Computed values

Pd9Au2Zn (P4/mmm, No. 123) by r2SCAN => field gradient Vzz (Zn) -0.32 ×10²¹ V/m², field gradient's asymmetry (Zn) 0.00, quadrupole coupling size (Zn) 0.941 MHz, highest NQR line (Zn) 0.282 MHz
Sr2Cu3AuAl4 (P-4m2, No. 115) by r2SCAN => field gradient Vzz (Sr) 1.08 ×10²¹ V/m², field gradient's asymmetry (Sr) 0.00, quadrupole coupling size (Sr) 7.98 MHz, highest NQR line (Sr) 1.33 MHz
RbNaIn2Br8 (I-4m2, No. 119) by r2SCAN+rVV10 => field gradient Vzz (Rb) -0.23 ×10²¹ V/m², field gradient's asymmetry (Rb) 0.00, quadrupole coupling size (Rb) 0.736 MHz, highest NQR line (Rb) 0.368 MHz, field gradient Vzz (Na) -0.30 ×10²¹ V/m², field gradient's asymmetry (Na) 0.00
TbPt2In (P63/mmc, No. 194) by r2SCAN => field gradient Vzz (In) 15.8 ×10²¹ V/m², field gradient's asymmetry (In) 0.00, quadrupole coupling size (In) 296 MHz, highest NQR line (In) 49.3 MHz
La3AuC (C2/m, No. 12) by r2SCAN => field gradient Vzz (C) -0.66 ×10²¹ V/m²
LaRu2SbN (Cmcm, No. 63) by r2SCAN => field gradient Vzz (N) -3.21 ×10²¹ V/m², field gradient's asymmetry (N) 0.55, quadrupole coupling size (N) 1.58 MHz, highest NQR line (N) 1.41 MHz
Zr2Ni2SnSb (I-42d, No. 122) by r2SCAN => field gradient Vzz (Zr) 1.60 ×10²¹ V/m², field gradient's asymmetry (Zr) 1, quadrupole coupling size (Zr) 6.79 MHz, highest NQR line (Zr) 1.80 MHz, field gradient Vzz (Ni) -1.20 ×10²¹ V/m², field gradient's asymmetry (Ni) 0.97
K3Ag2PbCl9 (P-3m1, No. 164) by r2SCAN+rVV10 => field gradient Vzz (Ag) -0.25 ×10²¹ V/m², field gradient's asymmetry (Ag) 0.00, field gradient Vzz (Pb) -2.72 ×10²¹ V/m², field gradient's asymmetry (Pb) 0.00
NbVNi6 (Pmm2, No. 25) by r2SCAN => field gradient Vzz (Nb) 3.22 ×10²¹ V/m², field gradient's asymmetry (Nb) 0.07, quadrupole coupling size (Nb) 24.9 MHz, highest NQR line (Nb) 4.15 MHz, field gradient Vzz (V) 2.04 ×10²¹ V/m², field gradient's asymmetry (V) 0.36
AgZnGa (I4mm, No. 107) by r2SCAN => field gradient Vzz (Ga) -6.50 ×10²¹ V/m², field gradient's asymmetry (Ga) 0.00, quadrupole coupling size (Ga) 26.9 MHz, highest NQR line (Ga) 13.4 MHz
YGaSi (Imma, No. 74) by r2SCAN => field gradient Vzz (Y) -2.20 ×10²¹ V/m², field gradient's asymmetry (Y) 0.00, field gradient Vzz (Ga) 1.00 ×10²¹ V/m², field gradient's asymmetry (Ga) 0.17, quadrupole coupling size (Ga) 4.15 MHz, highest NQR line (Ga) 2.09 MHz
C22H24O6S2 (P-1) by r2SCAN+rVV10 => field gradient Vzz (S) -25.9 ×10²¹ V/m², field gradient's asymmetry (S) 0.65, quadrupole coupling size (S) 43.4 MHz, highest NQR line (S) 23.2 MHz
BaLaNi2Sb2 (P-3m1) by r2SCAN+rVV10 => field gradient Vzz (Sb) -7.20 ×10²¹ V/m², field gradient's asymmetry (Sb) 0.00, quadrupole coupling size (Sb) 94.5 MHz, highest NQR line (Sb) 28.4 MHz
YNi6Si4 (P-6m2, No. 187) by r2SCAN => field gradient Vzz (Y) -4.36 ×10²¹ V/m², field gradient's asymmetry (Y) 0.00
KAg2IBr8 (P-1, No. 2) by r2SCAN+rVV10 => field gradient Vzz (I) -161 ×10²¹ V/m², field gradient's asymmetry (I) 0.07, quadrupole coupling size (I) 2672 MHz, highest NQR line (I) 801 MHz
Hf4C2SbAs (P-6m2, No. 187) by r2SCAN => field gradient Vzz (As) -1.72 ×10²¹ V/m², field gradient's asymmetry (As) 0.00, quadrupole coupling size (As) 12.9 MHz, highest NQR line (As) 6.45 MHz